Computed values

1. ScAg2Zn2 [Cm, monoclinic]: r2SCAN meta-GGA volume of the unit cell (10 atoms) 166.9 Å³
2. Y2RuIrGe2 [Pmc2_1, orthorhombic]: r2SCAN meta-GGA volume of the unit cell (Z = 2) 223.9 Å³
3. C7H9N [C2/c, monoclinic]: HSE06+D3 (remark: doubtful: two programs disagree under rVV10) volume of the unit cell 608.2 Å³, number of formula units Z 4
4. ScNbSn4 [I422, tetragonal]: PET-OMat-S (machine-learned potential) volume of the unit cell 288.4 Å³, number of atoms in the cell 12
5. orthorhombic LaScO3 [Pnma]: RPBE volume of the unit cell 278.0 Å³, number of formula units Z 4, volume per atom 13.90 Å³
6. UNpFeIr [F-43m, cubic]: r2SCAN meta-GGA volume of the unit cell 270.6 Å³, number of atoms in the cell 16
7. CuPt-ordered InGaSb2: WC volume of the unit cell (hexagonal axes, 12 atoms) 386.1 Å³, volume per atom 32.17 Å³
8. NaAlAsH [P6_3mc, hexagonal]: r2SCAN meta-GGA volume of the unit cell (8 atoms) 148.7 Å³